Q: What does r2SCAN give for tetragonal Pt2TiAl (I4/mmm)?
A: The states at the Fermi level per eV per atom of its element (Pt 5d) is 0.37, the states at the Fermi level per eV per atom of its element (Ti 3d) is 1.48 and the states at the Fermi level per eV per atom of its element (Al 3p) is 0.41.

Q: What does r2SCAN give for NaRhUSe3 (Cmcm)?
A: The states at the Fermi level per eV per atom of its element (Rh 4d) is 0.73, the states at the Fermi level per eV per atom of its element (U 6d) is 0.11, the states at the Fermi level per eV per atom of its element (U 5f) is 1.02 and the states at the Fermi level per eV per atom of its element (Se 4p) is 0.13.

Q: What does r2SCAN give for ThIrIn5 (P4/mmm)?
A: The states at the Fermi level per eV per atom of its element (Th 6d) is 0.52, the states at the Fermi level per eV per atom of its element (Th 5f) is 0.67, the states at the Fermi level per eV per atom of its element (Ir 5d) is 0.41, the states at the Fermi level per eV per atom of its element (In 5s) is 0.077 and the states at the Fermi level per eV per atom of its element (In 5p) is 0.31.

Task: estimate the r2SCAN result for cubic TaRuRhAl (F-43m).
Answer: states at the Fermi level per eV per atom of its element (Ta 5d) 0.66, states at the Fermi level per eV per atom of its element (Ru 4d) 0.65, states at the Fermi level per eV per atom of its element (Rh 4d) 0.75 and states at the Fermi level per eV per atom of its element (Al 3p) 0.21

Task: estimate the r2SCAN result for orthorhombic ScPtIn (Pnma).
Answer: states at the Fermi level per eV per atom of its element (Sc 3d) 0.70, states at the Fermi level per eV per atom of its element (Pt 5d) 0.17, states at the Fermi level per eV per atom of its element (In 5s) 0.032 and states at the Fermi level per eV per atom of its element (In 5p) 0.41

Q: What does r2SCAN+U+rVV10 give for InV2Cl6 (P-31m)?
A: The states at the Fermi level per eV per atom of its element (In 5s) is 0.18, the states at the Fermi level per eV per atom of its element (In 5p) is 0.001, the states at the Fermi level per eV per atom of its element (V 3d) is 0.020 and the states at the Fermi level per eV per atom of its element (Cl 3p) is 0.021.

Q: What does r2SCAN give for Ba3Ag4Al2 (C2/m)?
A: The states at the Fermi level per eV per atom of its element (Ba 5d) is 0.65, the states at the Fermi level per eV per atom of its element (Ag 4d) is 0.040 and the states at the Fermi level per eV per atom of its element (Al 3p) is 0.77.

Q: What does r2SCAN give for monoclinic Ta3WMo (C2/m)?
A: The states at the Fermi level per eV per atom of its element (Ta 5d) is 0.65, the states at the Fermi level per eV per atom of its element (W 5d) is 0.64 and the states at the Fermi level per eV per atom of its element (Mo 4d) is 0.56.

Task: estimate the r2SCAN result for Hf4CoGa (I422).
Answer: states at the Fermi level per eV per atom of its element (Hf 5d) 0.78, states at the Fermi level per eV per atom of its element (Co 3d) 0.62, states at the Fermi level per eV per atom of its element (Ga 4s) 0.015 and states at the Fermi level per eV per atom of its element (Ga 4p) 0.22

Task: estimate the r2SCAN result for Mg2ZrCu (P4mm).
Answer: states at the Fermi level per eV per atom of its element (Zr 4d) 1.11 and states at the Fermi level per eV per atom of its element (Cu 3d) 0.11

Q: What does r2SCAN give for hexagonal V5P3 (P6_3/mcm)?
A: The states at the Fermi level per eV per atom of its element (V 3d) is 1.13 and the states at the Fermi level per eV per atom of its element (P 3p) is 0.078.

Q: What does r2SCAN give for hexagonal Ti5CSb3 (P6_3/mcm)?
A: The states at the Fermi level per eV per atom of its element (Ti 3d) is 1.32, the states at the Fermi level per eV per atom of its element (C 2p) is 0.17, the states at the Fermi level per eV per atom of its element (Sb 5s) is 0.017 and the states at the Fermi level per eV per atom of its element (Sb 5p) is 0.10.

Q: What does r2SCAN give for AcMg2Ag (Cmcm)?
A: The states at the Fermi level per eV per atom of its element (Ac 6d) is 1.23, the states at the Fermi level per eV per atom of its element (Ac 5f) is 0.16 and the states at the Fermi level per eV per atom of its element (Ag 4d) is 0.029.

Q: What does r2SCAN+rVV10 give for monoclinic La4Sb2AsP (P2/m)?
A: The states at the Fermi level per eV per atom of its element (La 5d) is 0.050, the states at the Fermi level per eV per atom of its element (La 4f) is 0.014, the states at the Fermi level per eV per atom of its element (Sb 5s) is 0.00, the states at the Fermi level per eV per atom of its element (Sb 5p) is 0.073, the states at the Fermi level per eV per atom of its element (As 4s) is 0.00 and the states at the Fermi level per eV per atom of its element (As 4p) is 0.036.

Task: estimate the r2SCAN result for orthorhombic NbWMo4 (Cmmm).
Answer: states at the Fermi level per eV per atom of its element (Nb 4d) 0.42, states at the Fermi level per eV per atom of its element (W 5d) 0.37 and states at the Fermi level per eV per atom of its element (Mo 4d) 0.39

Task: estimate the r2SCAN result for orthorhombic Ti5FeRh6 (Immm).
Answer: states at the Fermi level per eV per atom of its element (Ti 3d) 0.73, states at the Fermi level per eV per atom of its element (Fe 3d) 0.53 and states at the Fermi level per eV per atom of its element (Rh 4d) 0.28